Calculated properties

According to GGA-PBEsol, La₃Sb₂S [P3̄m1] has a unit cell volume (6 atoms) of 182.2 Å³.